Simulation summary

| formula | space group | method | result |
|---|---|---|---|
| CaZnTi2O6 | P4/mmm | DFT (PBE) | unit cell volume (Z = 1) 115.7 Å³ |
| scandium(III) formate (Sc(HCO₂)₃) | R3̄c, rhombohedral | r2SCAN+rVV10 | unit cell volume (hexagonal axes, 78 atoms) 838.5 Å³ |